Computed values

IrCu [C2/m] | r2SCAN+D3(BJ) | cell volume: 269.6 Å³ | number of formula units Z: 10
CuGaPCl [R3m, rhombohedral] | PBEsol | cell volume (hexagonal axes, Z = 3): 242.1 Å³ | volume per atom: 20.17 Å³